Computed values

r2SCAN+rVV10 run on SnO2 (space group Pnma), (100) surface finished: surface ionization potential (semilocal DFT) = 8.33 eV, E_vac − E_CBM (semilocal DFT) = 6.33 eV [lab value: SnO2 (P42/mnm): surface ionisation energy = 8.6 eV, surface electron affinity = 4.3 eV]